Cs-Pd-Pt compound Cs₆Pd₂Pt (space group P3̄m1, no. 164); DFT (PBE); total spin moment 0.00 μB per formula unit
YTiAs (yttrium titanium arsenide) (space group P4/nmm, no. 129); r2SCAN meta-GGA; total magnetic moment 0.60 μB/formula unit
Zr₃WN₆ (zirconium tungsten nitride) (space group Cmc2₁, no. 36); HSE06 hybrid DFT; net magnetic moment 0.00 μB per formula unit
BC₄N (space group P3m1, no. 156); r2SCANh; total moment μ_tot 0.00 μB per formula unit
Mo₂MnAl₂B₂ (molybdenum manganese aluminum boride) (space group Cmmm, no. 65); r2SCAN meta-GGA; total spin moment 0.00 μB per formula unit
LiCrTiO₄ (lithium chromium titanium oxide) (space group P4̄m2, no. 115); r2SCAN+U; total magnetic moment per formula unit 0.00 μ_B
Ba₃SrAg₈Si₄S₁₆ (space group F222, no. 22); r2SCAN+rVV10; total magnetic moment 0.00 μB per formula unit
PrLiOS (space group P4/nmm, no. 129); DFT (PBEsol) (remark: another spin order may be lower); magnetic moment 2.00 μB per formula unit
Heusler Pd₂ZrAl (space group Fm3̄m, no. 225); r2SCAN meta-GGA; net magnetic moment 0.00 μB/formula unit
Ti-Ta-Nb compound Ti₂TaNb (space group Fm3̄m, no. 225); DFT (PBE); net magnetic moment 0.00 μB per formula unit
Mn-Pd compound MnPd₅ (space group C2/m, no. 12); OFR2 (remark: not the ground state); net magnetic moment 5.04 μB per formula unit
ZrTiB₂ (zirconium titanium boride) (space group Amm2, no. 38); r2SCAN meta-GGA (remark: the magnetic order is undecided); total magnetic moment 0.22 μB per formula unit
CrIr7 (space group Fm-3m); r2SCAN meta-GGA; total spin moment per formula unit 2.03 μB
Al₁₆Hf₇PO₃₉N (space group P1, no. 1); r2SCAN0; net magnetic moment 0.00 μB/formula unit
NaCu₆Rh₉O₁₈ (sodium copper rhodium oxide) (space group P31m, no. 157); r2SCAN meta-GGA (remark: the magnetic order is undecided); total magnetic moment per formula unit 0.05 μ_B
MgAl₂SiN₄ (space group Pc, no. 7); r2SCAN meta-GGA; total magnetic moment per formula unit 0.00 μ_B